At the r²SCAN+U level, VZnO3 (P-1) shows a m(V) of 0.78 Bohr magnetons.
According to r²SCAN, Sc3Ni8Sb (R3m) has an orbital-resolved DOS at EF for Sc 3d (eV⁻¹ per Sc atom) of 0.42, an orbital-resolved DOS at EF for Ni 3d (eV⁻¹ per Ni atom) of 0.72, an orbital-resolved DOS at EF for Sb 5s (eV⁻¹ per Sb atom) of 0.025 and an orbital-resolved DOS at EF for Sb 5p (eV⁻¹ per Sb atom) of 0.55.
According to HSE, Pu3BaK2O12 (P-1) has a computed band-gap energy of 2.8 eV.
According to r²SCAN, Mg3AuRh4 (Cmmm) has a ρ of 9.462 g/cm^3 and an avg. NN distance rNN of 2.667 Å.